Simulation summary

When orthorhombic CLa4SbSn (space group Cmcm) is calculated with DFT-r2SCAN, the states at the Fermi level per eV per atom of its element (La 5d) is 0.71, the states at the Fermi level per eV per atom of its element (La 4f) is 0.082, the states at the Fermi level per eV per atom of its element (Sn 5s) is 0.007, the states at the Fermi level per eV per atom of its element (Sn 5p) is 0.15, the states at the Fermi level per eV per atom of its element (C 2p) is 0.088 and the states at the Fermi level per eV per atom of its element (Sb 5s) is 0.006.

When Sc5CSe2 (space group Pbam) is calculated with DFT-r2SCAN, the states at the Fermi level per eV per atom of its element (Sc 3d) is 0.76, the states at the Fermi level per eV per atom of its element (C 2p) is 0.097 and the states at the Fermi level per eV per atom of its element (Se 4p) is 0.040.

We ran DFT-r2SCAN on Sc8C3O3N (space group R-3m) and found that its states at the Fermi level per eV per atom of its element (Sc 3d) is 0.32, its states at the Fermi level per eV per atom of its element (C 2p) is 0.047, its states at the Fermi level per eV per atom of its element (O 2p) is 0.025 and its states at the Fermi level per eV per atom of its element (N 2p) is 0.005.

When orthorhombic AuCaLaSi3 (space group Fmmm) is calculated with DFT-r2SCAN, the states at the Fermi level per eV per atom of its element (Ca 3d) is 0.36, the states at the Fermi level per eV per atom of its element (La 5d) is 1.20, the states at the Fermi level per eV per atom of its element (La 4f) is 0.069, the states at the Fermi level per eV per atom of its element (Au 5d) is 0.11 and the states at the Fermi level per eV per atom of its element (Si 3p) is 0.20.